Simulation summary

Task: estimate the HSE06 result for Cu1 In2 Ni2 in P3m1, trigonal.
Answer: C33 200.1 GPa, C44 24.15 GPa, VRH Poisson's ratio 0.359, polycrystalline P-wave velocity 4.276 km/s, vt (polycrystal) 2.008 km/s and Debye temperature (elastic) 267.0 K

Q: What does r2SCAN give for Al1 Au1 S2 in P6₃/mmc, hexagonal?
A: The C11 is 122 GPa, the C12 is 39.9 GPa, the C13 is 51.5 GPa, the C33 is 349 GPa and the C44 is 13.4 GPa.

Q: What does r2SCAN give for Ag1 Ga2 Ni2 in P4/mbm, tetragonal?
A: The Ga 4p PDOS per atom integrated over occupied states is 2.5 and the normalized first moment of the occupied Ga 4p projected density of states about EF is -4.11 eV.

Q: What does r2SCAN+rVV10 give for a Cr(110) coating on Zr-terminated SrZrO₃(010) (remark: this method failed a lab check: a work of adhesion's change between two substrates)?
A: The W_sep is 1.70 J/m^2, the work of adhesion (capped at twice the metal surface energy) is 1.70 J/m^2 and the wetting angle is 117 °.

Q: What does r2SCAN give for a neutral Te-on-Cd antisite (site 5 of 7) in Cd7 S1 Te6 in R3m, rhombohedral (42-atom cell, from the pure elements)?
A: The formation energy E_f is 2.45 eV.

Q: What does r2SCAN give for Ni6IrCu2 in C2/m?
A: The mean atoms-in-molecules (AIM) charge on Ni is 0.06 e, the mean atoms-in-molecules (AIM) charge on Ir is -0.42 e and the mean atoms-in-molecules (AIM) charge on Cu is 0.04 e.

Task: estimate the r2SCAN result for In1 Pd4 Ti1 Zn2 in P4/mmm, tetragonal.
Answer: cell volume per atom 15.2 Å³/atom

Q: What does r2SCAN give for Fe8Al4C in Pmm2?
A: The nearest-neighbour bond length d(Fe–C) is 1.85 Å, the nearest-neighbour bond length d(Al–C) is 2.03 Å, the nearest-neighbour bond length d(Fe–Al) is 2.47 Å and the distance between nearest iron atoms is 2.52 Å.

Q: What does r2SCAN+rVV10 give for Ag1 Cd1 Cu1 Ge1 Se4 in I4̄, tetragonal?
A: The effective mass of electrons is 0.05 m₀.

Q: What does rev-vdW-DF2 give for Al2 Cd2 O4 Se1 in P3̄m1, trigonal?
A: The E_form is -1.93 eV/atom.

Q: What does r2SCAN+U+rVV10 give for Br8 Cr1 K1 Sn2 in P1̄, triclinic?
A: The Cr-projected spin moment magnitude from a calculation with spin-orbit coupling is 2.90 μ_B and the total spin magnetic moment with spin-orbit coupling is 3.00 μB per formula unit.

Task: estimate the r2SCAN+rVV10 shifted to the HSE06 gap result for As1 K2 S3 in C2/m, monoclinic.
Answer: long-wavelength index of refraction 1.99, high-frequency relative permittivity 3.97, 589 nm refractive index 2.10, double refraction at long wavelengths 0.051, birefringence at a wavelength of 589 nm 0.047 and Abbe no. 10